Simulation summary

Crystal & Space group & Theory & Result \\
\hline
Ag2Zn2Ga7 & C2/c & r2SCAN & 4d orbital population per Ag atom (occupied states) 9.8; E_F-referenced center of mass of the occupied Ag 4d partial DOS -5.28 eV; 3d orbital population per Zn atom (occupied states) 9.9; E_F-referenced center of mass of the occupied Zn 3d partial DOS -7.83 eV; 4s orbital population per Ga atom (occupied states) 1.2; E_F-referenced center of mass of the occupied Ga 4s partial DOS -6.28 eV \\
Y2PdAu & P21/m & r2SCAN & 4d orbital population per Y atom (occupied states) 2.0; E_F-referenced center of mass of the occupied Y 4d partial DOS -2.30 eV; 4d orbital population per Pd atom (occupied states) 9.3; E_F-referenced center of mass of the occupied Pd 4d partial DOS -3.28 eV; 5d orbital population per Au atom (occupied states) 9.5; E_F-referenced center of mass of the occupied Au 5d partial DOS -5.38 eV \\
SrIrSn & C2/m & r2SCAN & 5d orbital population per Ir atom (occupied states) 8.3; E_F-referenced center of mass of the occupied Ir 5d partial DOS -2.37 eV; 5s orbital population per Sn atom (occupied states) 1.6; E_F-referenced center of mass of the occupied Sn 5s partial DOS -7.51 eV; 5p orbital population per Sn atom (occupied states) 3.1; E_F-referenced center of mass of the occupied Sn 5p partial DOS -2.66 eV \\
SrLa4Al4TiO15 & Pmma & r2SCAN & 5d orbital population per La atom (occupied states) 1.1; normalized first moment of the occupied La 5d projected density of states about the VBM -2.64 eV; 4f orbital population per La atom (occupied states) 0.2; normalized first moment of the occupied La 4f projected density of states about the VBM -1.63 eV; 3p orbital population per Al atom (occupied states) 0.6; normalized first moment of the occupied Al 3p projected density of states about the VBM -3.94 eV \\